DFT results

1. Ga1 N1 O1 Zn1 (space group No. 26): r²SCAN longitudinal e_max 0.64 C/m², maximum longitudinal piezoelectric strain coefficient 3.9 pC/N, maximum shear piezoelectric coefficient d 6.4 pC/N, absolute value of the hydrostatic piezoelectric charge coefficient 1.2 pC/N, longitudinal piezoelectric g constant maximised over direction 36.8 mV m/N, square of the maximum thickness-mode electromechanical coupling factor 1.4 %
2. PbMgSi2O6 (space group C2/c): r²SCAN shifted to the HSE06 gap index of refraction at 23° to the a-axis for a wavelength of 589 nm 1.84, refractive index n along [010] at λ = 589 nm 1.86, n(589 nm) at 38° from c 1.90
3. F6 In1 Mn1 Mo1 (space group No. 163): r²SCAN+U specific heat capacity at constant volume cV (T = 298 K) 0.520 J/g·K
4. Cu2TiCl6 (space group R3), on the lattice of Cu2SnCl6: DFT-LDA calculated band gap 0.91 eV